Calculated properties

Task: estimate the PET-MAD-S 1.6 (machine-learned potential) result for Zn₂MgO₃ in #119 (+2% biaxial strain in the (100) plane).
Answer: volume 12.1 Å³/atom

Q: What does r2SCAN+rVV10 give for NbBr₄ in #12?
A: The energy of formation is -1.06 eV/atom.